Migration of the C_O–V_O pair in monoclinic hafnium dioxide in P2₁/c (charge state 0) was studied in hybrid DFT (HSE06), where its E_mig along [0 1 0] equals 2.75 eV and its energy at the top of the highest solute-atom jump equals 2.75 eV.